Computed values

Formula	Symmetry	Functional	Strongest Raman line [cm-1]	Strongest Raman line percent of area	Strongest Raman line efficiency [×10⁻⁹ per cm per sr]	Total Raman efficiency [×10⁻⁹ per cm per sr]	Mean electronic permittivity
rhombohedral MgAl₁₀O₁₆	R3m, rhombohedral	r²SCAN	254	11	3.0	28	2.96